r2SCAN+SOC predicts that tetragonal Al₂InW [No. 139] has an electronic density of states near the Fermi level (within about 0.2 eV) of 0.772 states/eV per atom and a Fermi-surface average of v_F of 2.521 10⁵ m/s.
TASK gives Cr3Si-type triniobium aluminide (-0.5% [001] uniaxial strain) an electronic density of states near the Fermi level (within about 0.2 eV) of 1.341 states/eV per atom.
DFT (r2SCAN) predicts that trigonal Ge₃SSe₄Te [No. 156] has an electronic density of states near the Fermi level (within about 0.2 eV) of 0.264 states/eV per atom.
DFT (r2SCAN) predicts that rhombohedral B₂InN₅Sc₂ [No. 160] (at 1.5 GPa) has an electronic density of states near the Fermi level (within about 0.2 eV) of 0.366 states/eV per atom.
DFT (LDA) gives tetragonal MgPt₃ [No. 139] an electronic density of states near the Fermi level (within about 0.2 eV) of 1.114 states/eV per atom and a Fermi-surface average of v_F of 2.506 10⁵ m/s.
DFT (PBEsol) predicts that hexagonal CCr₂Sn [No. 194] has an electronic density of states near the Fermi level (within about 0.2 eV) of 0.780 states/eV per atom, a DOS spin polarization near E_F of 14.33 %, a shear modulus (VRH average) of 67.03 GPa, an E_Hill of 177.4 GPa, an elastic stiffness constant C11 of 250.3 GPa and an elastic stiffness constant C12 of 139.8 GPa.
SCAN gives orthorhombic ordered ScTe₀.₇₅Se₀.₂₅ [No. 65] (+2.4% axial strain along [100] at fixed cross-section) an electronic density of states near the Fermi level (within about 0.2 eV) of 0.639 states/eV per atom.
DFT (PBEsol) gives monoclinic Ni₅Pt₂ (100) [No. 12] (4.0 Å thick layer) an electronic density of states near the Fermi level (within about 0.2 eV) of 1.835 states/eV per atom, a DOS spin polarization near E_F of -77.40 % and a maximum atom-resolved spin moment of 0.871 μB.
OFR2 predicts that tetragonal AuPd₂Zr [No. 139] (at 10 GPa) has an electronic density of states near the Fermi level (within about 0.2 eV) of 0.311 states/eV per atom and a Fermi-surface average of v_F of 6.074 10⁵ m/s.
WC predicts that CmPt2 [Fd-3m] (at 12 GPa) has an electronic density of states near the Fermi level (within about 0.2 eV) of 0.493 states/eV per atom, a DOS spin polarization near E_F of -12.50 % and a maximum atom-resolved spin moment of 6.608 μB.
DFT (LDA) predicts that tetragonal AuCu₂GeTe₄ [No. 121] (biaxially strained by +2% in the (001) plane) has an electronic density of states near the Fermi level (within about 0.2 eV) of 0.504 states/eV per atom.
DFT (r2SCAN) predicts that tetragonal Cu₄Ni₃Ru [No. 115] has an electronic density of states near the Fermi level (within about 0.2 eV) of 0.622 states/eV per atom, a DOS spin polarization near E_F of -42.55 % and a maximum atom-resolved spin moment of 1.617 μB.
WC gives Cu6Pd2BiSb [P-6m2] (on the lattice of Cu6In2BiSb) (remark: doubtful: the k-mesh, or the interpolation on it, may be too coarse) an electronic density of states near the Fermi level (within about 0.2 eV) of 0.381 states/eV per atom.
DFT (r2SCAN) gives monoclinic Ca₂InPt₂ [No. 15] (biaxially strained by +1% in the (100) plane) an electronic density of states near the Fermi level (within about 0.2 eV) of 0.322 states/eV per atom, a strain energy of 1.571 meV per atom and an avg. in-plane stress (+ = tension) of 1.095 GPa.
SCAN gives tetragonal Hf₂Mg₂Nb [No. 139] an electronic density of states near the Fermi level (within about 0.2 eV) of 0.687 states/eV per atom.
hybrid DFT (HSE06) predicts that tetragonal CuNb₂Sn [No. 123] has an electronic density of states near the Fermi level (within about 0.2 eV) of 0.366 states/eV per atom, an elastic stiffness constant C11 of 184.0 GPa, an elastic stiffness constant C12 of 186.3 GPa, an elastic stiffness constant C13 of 111.3 GPa, an elastic stiffness constant C33 of 250.3 GPa and an elastic stiffness constant C44 of 105.4 GPa.
MN12-SX gives tetragonal GaIr₃ [No. 123] an electronic density of states near the Fermi level (within about 0.2 eV) of 0.434 states/eV per atom and a Fermi-surface average of v_F of 7.602 10⁵ m/s.
optB86b-vdW predicts that the (101) surface of TiBi2 [I4/mcm] (8.9 Å film) has an electronic density of states near the Fermi level (within about 0.2 eV) of 0.792 states/eV per atom.
BEEF-vdW gives HfZrPb [P4/nmm] an electronic density of states near the Fermi level (within about 0.2 eV) of 0.852 states/eV per atom.
DFT (LDA) gives rhombohedral C₂HfN₂Ti₃ [No. 166] an electronic density of states near the Fermi level (within about 0.2 eV) of 0.328 states/eV per atom.
r2SCAN+D3(BJ) gives tetragonal AsCu₄ [No. 87] (-2.4% [110] uniaxial strain) an electronic density of states near the Fermi level (within about 0.2 eV) of 0.276 states/eV per atom, a strain energy of 2.175 meV per atom and an axial stress under uniaxial loading (tensile positive) of -2.223 GPa.
DFT (PBEsol) gives Mn3Fe2Ni2 [R3m] an electronic density of states near the Fermi level (within about 0.2 eV) of 1.566 states/eV per atom.
AM05 predicts that InGaTe [P3m1] (-2% uniaxial strain along [0001]) has an electronic density of states near the Fermi level (within about 0.2 eV) of 0.311 states/eV per atom and a Fermi-surface average of v_F of 7.582 10⁵ m/s.
vdW-DF-cx gives tetragonal Co₃Ni₂ [No. 123] an electronic density of states near the Fermi level (within about 0.2 eV) of 1.155 states/eV per atom, a DOS spin polarization near E_F of -72.96 % and a maximum atom-resolved spin moment of 1.667 μB.
LAK gives V2B [I4/mcm] an electronic density of states near the Fermi level (within about 0.2 eV) of 0.545 states/eV per atom.
DFT (r2SCAN) predicts that tetragonal Au₂SbSc [No. 123] has an electronic density of states near the Fermi level (within about 0.2 eV) of 0.369 states/eV per atom, a Fermi-surface average of v_F of 6.218 10⁵ m/s, a direction-averaged ω_p of 5.086 eV, a Drude plasma frequency for light polarized in the basal plane of 5.230 eV, a c-axis Drude plasma frequency of 4.787 eV and a product of resistivity and electron mean free path, averaged over directions of 14.66 10⁻¹⁶ Ω m².
DFT (r2SCAN) gives Ba2ScO3 [Immm] (+1.5% uniaxial strain along [001], other dimensions held) an electronic density of states near the Fermi level (within about 0.2 eV) of 0.122 states/eV per atom, a strain energy of 2.034 meV per atom and an axial stress under uniaxial loading (tensile positive) of 2.269 GPa.
vdW-DF2 gives tetragonal Ag₃Cu₇ (101) [No. 123] (8.4 Å thick layer) an electronic density of states near the Fermi level (within about 0.2 eV) of 0.315 states/eV per atom.
DFT (PBEsol) gives tetragonal FeInRh₂ [No. 123] an electronic density of states near the Fermi level (within about 0.2 eV) of 0.840 states/eV per atom, a Fermi-surface average of v_F of 2.269 10⁵ m/s, a DOS spin polarization near E_F of -70.34 % and a maximum atom-resolved spin moment of 3.233 μB.
DFT (r2SCAN) gives tetragonal IrTaTi₂ (110) [No. 123] (8.7 Å thick layer) an electronic density of states near the Fermi level (within about 0.2 eV) of 0.854 states/eV per atom.
DFT (r2SCAN) predicts that orthorhombic Ba₂LiO₃ [No. 71] has an electronic density of states near the Fermi level (within about 0.2 eV) of 1.433 states/eV per atom.
SCAN gives tetragonal AuNbZr₂ [No. 123] an electronic density of states near the Fermi level (within about 0.2 eV) of 1.000 states/eV per atom and a Fermi-surface average of v_F of 3.918 10⁵ m/s.